## Au2PtIn (I4/mmm)
PBEsol results
remark: doubtful
c-axis resistivity scaling figure of merit (ρ0λ): 9.117 10⁻¹⁶ Ω m²

## YTiB4 (P6/mmm), at the lattice parameters of YZrB4
r²SCAN results
c-axis resistivity scaling figure of merit (ρ0λ): 15.03 10⁻¹⁶ Ω m²

## LaPtGe2Si (I4mm), on the lattice of LaNiGe2Si
PBEsol results
c-axis resistivity scaling figure of merit (ρ0λ): 37.84 10⁻¹⁶ Ω m²

## Ti3Mo2Pd (P4/mmm)
r²SCAN results
c-axis resistivity scaling figure of merit (ρ0λ): 13.70 10⁻¹⁶ Ω m²